First-principles data

Compound  Symmetry  Method  Result
Na3Cs2I5  C2/m, no. 12  r2SCAN+rVV10  cell volume 842.8 Å³; number of formula units Z 2
PtPd2NiY4As4  Pm, no. 6  GGA-PBEsol  cell volume (Z = 1) 228.2 Å³; volume per atom 19.02 Å³
ScCuBaS3  Cmcm, no. 63  GGA-PBE  cell volume (Z = 4) 517.4 Å³
InRu3Sc4  P4/mmm, no. 123  DFT-LDA  cell volume 133.5 Å³; number of atoms in the cell 8
niobia (Nb2O5)  Cm, no. 8  r2SCAN+rVV10  cell volume 532.8 Å³; number of atoms in the cell 42; volume per atom 12.69 Å³
Ga4V2Sc  I4/mmm, no. 139  r²SCAN  cell volume (Z = 2) 219.2 Å³
La3Co  Pnma  r2SCAN+rVV10  cell volume 461.9 Å³; number of formula units Z 4
GaBiSe2Te  P3m1, no. 156  r2SCAN+D3(BJ)  cell volume 405.7 Å³; number of formula units Z 3; volume per atom 27.04 Å³